Simulation summary

| formula | space group | theory | result |
|---|---|---|---|
| Hf5TiIn2 | C222 | HSE | cell volume (16 atoms) 343.1 Å³ |
| WGeSi | #107 | r²SCAN | cell volume (6 atoms) 85.47 Å³; volume per atom 14.24 Å³ |
| CuZn2GaTe4 | #121 | r²SCAN | cell volume (16 atoms) 446.9 Å³ |
| Cr2(SO4)3 | R-3 | r²SCAN | cell volume (hexagonal axes, 102 atoms) 1265 Å³ |
| YRh2Al2 | #139 | vdW-DF-cx | cell volume 174.8 Å³; number of formula units Z 2 |
| InGa4As5 | #8 | GGA-PBEsol | cell volume 473.5 Å³; number of atoms in the cell 20; volume per atom 23.68 Å³ |
| Sr5In2Bi6 | Pbam | r²SCAN+rVV10 | cell volume (Z = 2) 925.1 Å³ |
| Na4Au2PSb | #38 | PBEsol+D3(BJ)-ATM+SOC | cell volume (16 atoms) 346.8 Å³ |
| OsSiS | #14 | r²SCAN+rVV10 | cell volume 182.6 Å³; number of formula units Z 4; volume per atom 15.22 Å³ |
| Mn2(CO3)(SeO3) | Pmc21 | r²SCAN+U | cell volume (20 atoms) 231.8 Å³ |
| CdEr3N | #221 | HISS | cell volume 108.6 Å³; number of atoms in the cell 5 |
| Cs2Na2NpTe4 | #12 | r²SCAN+rVV10 | cell volume 688.1 Å³; number of formula units Z 2 |